Calculated properties

At the r2SCAN+U+rVV10 level, Cu4GeO6 in C222 shows a unit cell volume (22 atoms) of 245.3 Å³.
At the r2SCAN level, Mg2AgAu4In in R-3m shows a unit cell volume (hexagonal axes, 24 atoms) of 432.2 Å³ and a volume per atom of 18.01 Å³.
At the PET-MAD-S 1.6 (machine-learned potential) level, AgZrZnSn in Pmmm shows a volume of the conventional unit cell (4 atoms) of 75.35 Å³.
At the HSE06 level, LuInSe2 in R3m shows a volume of the conventional unit cell (hexagonal axes) of 335.1 Å³ and a number of atoms in the cell of 12.
At the rev-vdW-DF2 level, NbMoS4 in P-3m1 shows a unit-cell volume (12 atoms) of 222.5 Å³.
According to BLYP, RbKZnO2 in I4mm has a conventional cell volume (10 atoms) of 238.2 Å³ and a volume per atom of 23.82 Å³.
At the PBE level, La3Al4B12 in P4/mmm shows a volume of the unit cell (19 atoms) of 247.8 Å³.
According to r2SCAN+SOC, Cu2SnTe3 in Imm2 has a volume of the conventional unit cell of 345.0 Å³ and a number of formula units Z of 2.
According to r2SCAN, Hf2Ag3B3 in Cmcm has a cell volume V of 2150 Å³ and a number of atoms in the cell of 160.
At the PBEsol level, BaCuGe3 in Fmm2 shows a unit cell volume (Z = 4) of 409.6 Å³.
According to PBEsol, MoAu5 in Cmmm (remark: not the ground state) has a unit-cell volume (12 atoms) of 202.0 Å³.
According to rigid-ion Morse (force field), GeSnO4 in Cmmm has a unit-cell volume of 127.6 Å³ and a number of formula units Z of 2.
At the r2SCAN+rVV10 level, FrLiS in Cmcm shows a unit cell volume (12 atoms) of 424.8 Å³ and a volume per atom of 35.40 Å³.
At the SevenNet-0+D3(BJ) (machine-learned potential) level, Al2AsNO8 in P222 shows a unit cell volume of 174.3 Å³, a number of atoms in the cell of 12 and a volume per atom of 14.53 Å³.
According to PBEsol+U, MgZn2SeTe2 in P3m1 has a volume of the unit cell (6 atoms) of 164.6 Å³.
According to r2SCAN, ordered Hg0.6Zn0.4S in I-4m2 has a cell volume V (20 atoms) of 465.7 Å³.
At the rev-vdW-DF2 level, Ge3TeS3Se2 in P3m1 shows a conventional cell volume (Z = 1) of 198.2 Å³.
According to r2SCAN, zirconium silicon sulfide in P4/nmm has a cell volume of 102.5 Å³ and a number of atoms in the cell of 6.
According to r2SCAN, Ba4ZnO in R-3m has a cell volume V (hexagonal axes, Z = 3) of 720.2 Å³ and a volume per atom of 40.01 Å³.
At the r2SCAN level, Y2Ni3IrGe4 in P-4m2 shows a volume of the conventional unit cell of 161.4 Å³ and a number of formula units Z of 1.
At the GFN1-xTB (tight binding) level, famatinite-type Ga3AlAs4 shows a conventional cell volume of 374.6 Å³ and a number of formula units Z of 2.
At the r2SCAN level, PdPt5Ag2 in I4/mmm shows a cell volume V of 250.9 Å³ and a number of formula units Z of 2.
At the r2SCAN+rVV10 level, CoGaS3 in R3m shows a volume of the unit cell (hexagonal axes, Z = 3) of 265.2 Å³.
At the r2SCAN level, YRu in P63/mmc shows a conventional cell volume (Z = 2) of 91.81 Å³.
According to PBEsol, Pb2SeTe in R-3m has a unit-cell volume (hexagonal axes) of 367.6 Å³ and a number of atoms in the cell of 12.
At the r2SCAN level, Ti6Mn7H2 in C2 shows a unit cell volume of 393.9 Å³ and a number of formula units Z of 2.
According to PBE+D3(BJ), GeSi2O6 in C222 has a unit-cell volume (18 atoms) of 263.6 Å³.
According to PBEsol, Fe6GaGe in P4/mmm has a conventional cell volume of 90.25 Å³ and a number of atoms in the cell of 8.
At the PBE level, CrSnS2Cl in Pnma shows a volume of the conventional unit cell (Z = 4) of 442.8 Å³.
According to r2SCAN, Ti3Sn in Pmmn has a unit cell volume of 143.0 Å³ and a number of atoms in the cell of 8.
According to r2SCAN+rVV10, In23TcAs7Te24Se in Cm has a cell volume (112 atoms) of 3750 Å³.
According to HSE06, Zn2BN2Cl in C2/c has a unit cell volume of 341.5 Å³, a number of atoms in the cell of 24 and a volume per atom of 14.23 Å³.